Formula, Space group, Functional, Remark, Result
SrCu₃Mn₄O₁₂, "Im3̄, #204", r2SCAN, -, net moment 9.0 μB per formula unit
MgBeO₂, "P3m1, #156", r2SCAN, -, net magnetic moment 0.00 μB per formula unit
Ca₈PdGe₁₁O₃₂, "C2/m, #12", HSE06, -, total magnetic moment 0.00 μB per formula unit
RbTl₂Cu₂F₇, "I4/mmm, #139", r2SCAN, -, net moment 0.00 μB per formula unit
IrPtNiGa, P4/nmm, PBEsol+SOC, another spin order may be lower, total spin moment 0.72 μB per formula unit
Bi₂Sb₂SiO₈, "Pcca, #54", r2SCAN, -, magnetic moment 0.00 μB/formula unit
Hf4Sb2H, I4mm, r2SCAN, -, net magnetic moment per formula unit 0.00 μB
Ca₂NiIrSb₂, "Ibam, #72", r2SCAN, -, net moment 0.00 μB/formula unit
Ba₂SrRuSe₆, "R3̄, #148", r2SCAN, another spin order may be lower, net magnetic moment 2.82 μB/formula unit
SrZrP₂, "R3̄m, #166", r2SCAN, -, total spin moment 0.00 μB/formula unit
Li₂Fe₂MoO₅, "P1̄, #2", r2SCAN+U, -, total spin moment per formula unit 0.00 μB
Ca₃La₂C₁₀, "Immm, #71", r2SCAN, -, net magnetic moment 0.00 μB per formula unit